{"formula": "Ir2La4I3", "sg": "P-3m1", "xc": "r2SCAN+rVV10", "shear elastic modulus [GPa]": 17, "E-modulus [GPa]": 43}
{"formula": "Zn3Ni2Ti3", "sg": "P4/mmm", "xc": "r²SCAN", "shear elastic modulus [GPa]": 55, "E-modulus [GPa]": 144}
{"formula": "V6CdCu9K2O26", "sg": "Pm", "xc": "r2SCAN+U", "shear elastic modulus [GPa]": 21, "E-modulus [GPa]": 59}
{"formula": "Y3Ni4B4N3", "sg": "I4/mmm", "xc": "r²SCAN", "shear elastic modulus [GPa]": 110, "E-modulus [GPa]": 278, "Poisson's coefficient ν": 0.27, "D_calc [g/cm^3]": 6.35, "modulus of hydrostatic compression [GPa]": 199, "universal elastic anisotropy index": 0.36}